DFT results

According to DFT (r2SCAN), Ca₂YN₂ (R-3m) has a volume of the conventional unit cell (hexagonal axes, Z = 3) of 299.7 Å³ and a volume per atom of 19.98 Å³.